Calculated properties

## Sr$_2$CuFe$_2$N$_3$ in #15
DFT (PBE) results
net magnetization: 0.0 μB per atom

## Hf$_5$Tc$_2$Ni$_3$Sb$_5$ in #5
DFT (r2SCAN) results
atomic volume: 20 Å^3/atom

## K$_2$CdO$_2$ in #60
G₀W₀@r2SCAN results
minimum direct band gap E$_g$ (G0W0 on r2SCAN): 3.31 eV
G₀W₀/r²SCAN gap difference E$_g$(direct) − E$_g$(fundamental): 0.04 eV

## Ba2TiSi2O8 in P4bm
DFT (r2SCAN) results
theoretical density: 4.41 g/cc
decomposition energy ΔE$_d$ (compound minus competing phases): -19 meV atom⁻¹
E$_{coh}$: 6.43 eV per atom
lab value: density 4.446 g/cm³ (fresnoite, tetragonal, single crystal)